DFT-HSE06 gives PtErP in F-43m, No. 216 a maximum site-projected spin moment of 3.015 μ_B.

DFT-HSE06 gives IrRbF6 in R-3m, No. 166 a maximum site-projected spin moment of 1.126 μ_B.

vdW-DF-cx gives the (0001) face of NiGeO3 in R-3, No. 148 (4.5 Å thick) a maximum site-projected spin moment of 1.546 μ_B.

DFT-r2SCAN predicts that CuEuSF in P4/nmm, No. 129 (+2% strain along [001], no Poisson relaxation) has a maximum site-projected spin moment of 6.568 μ_B, an E_strained − E_unstrained of 1.756 meV atom⁻¹ and a uniaxial tensile stress (negative in compression) of 2.175 GPa.

HISS predicts that Mn3Ti9CN2 in P-3m1, No. 164 has a maximum site-projected spin moment of 4.450 μ_B.

DFT-PBEsol gives AgCoY2O6 in R-3, No. 148 (fixed Y2CoCuO6 cell) (remark: doubtful) a maximum site-projected spin moment of 0.722 μ_B.

DFT-PBEsol gives MnF2Cl2 in P2/c, No. 13 (pressurized to 4.5 GPa) a maximum site-projected spin moment of 2.733 μ_B.

DFT-r2SCAN gives CrSrO2 in P4/mmm, No. 123 (ε_biax = +2% in the (100) plane) a maximum site-projected spin moment of 3.386 μ_B, an E_strained − E_unstrained of 7.696 meV atom⁻¹ and a mean in-plane stress (negative in compression) of 4.589 GPa.

DFT-PBEsol predicts that CrWMn2O8 in Amm2 (1 + 1 superlattice) has a maximum site-projected spin moment of 3.854 μ_B.

DFT-PBEsol predicts that NpCs2Cl6 in Fm-3m, No. 225 has a maximum site-projected spin moment of 2.876 μ_B, a Hill-averaged shear modulus GH of 4.77 GPa, a Hill Young's modulus EH of 12.38 GPa, a second-order elastic constant C44 of 6.30 GPa, a Voigt-Reuss-Hill Poisson ratio ν_VRH of 0.297 and a longitudinal wave velocity of the polycrystalline aggregate of 2.010 km s⁻¹.

AM05 predicts that AuAgTi2 in Pmm2, No. 25 (1:1 superlattice) (remark: doubtful: the result may owe much to the strain of another method's geometry) has a maximum site-projected spin moment of 0.476 μ_B.

BEEF-vdW predicts that FeLa2LiO6 in R-3, No. 148 (remark: not the ground state) has a maximum site-projected spin moment of 2.312 μ_B.

HLE17 gives the (010) face of TbH2O2Cl in P2_1/m, No. 11 (3.6 Å thick) (remark: not the ground state) a maximum site-projected spin moment of 5.615 μ_B.

DFT-r2SCAN gives the (10-10) face of CoTlCl3 in P6_3/mmc, No. 194 (17.6 Å thick) a maximum site-projected spin moment of 2.620 μ_B.

DFT-r2SCAN gives CrAl2TeO8 in Cmmm, No. 65 a maximum site-projected spin moment of 2.138 μ_B.

DFT-r2SCAN predicts that H_i[0] in InLaF6 in Fm-3m, No. 225 (32 atoms/cell) (remark: doubtful: two programs disagree under PBEsol) has a maximum site-projected spin moment of 0.913 μ_B.

TPSSh gives MnMgRb2F6 in Fm-3m, No. 225 (spin-polarized, FM) a maximum site-projected spin moment of 4.637 μ_B.

TASK gives FeBaSeO6 in P312, No. 149 (fixed BaFeTeO6 cell) (remark: doubtful) a maximum site-projected spin moment of 3.686 μ_B.

DFT (LDA) predicts that CrGeF6 in P-1, No. 2 (fixed CuGeF6 cell) has a maximum site-projected spin moment of 3.899 μ_B.

DFT-r2SCAN predicts that Fe2Ru2V3 in C2/m, No. 12 (ferromagnetic alignment) has a maximum site-projected spin moment of 2.666 μ_B.

DFT-PBEsol predicts that Cr2O3 in Immm (remark: not the ground state) has a maximum site-projected spin moment of 2.813 μ_B. When Cr2O3 (R-3c) is measured, the ordered moment is 2.76 μB (for Cr, extrapolated to 0 K).

DFT-r2SCAN predicts that Fe2K6O5 in Cm, No. 8 has a maximum site-projected spin moment of 3.275 μ_B.

DFT-HSE06 gives He_i[0] in Cu2LaO4 in I4_1/a, No. 88 (28 atoms/cell) (remark: doubtful: the cells may differ in a second way, such as a distortion that only some of them made, so their differences needn't come from the stated change) a maximum site-projected spin moment of 0.700 μ_B.

DFT-r2SCAN gives Pt_Pd in NiPdSr6 in P-31c, No. 163 (substitution level 1/4) a maximum site-projected spin moment of 0.168 μ_B.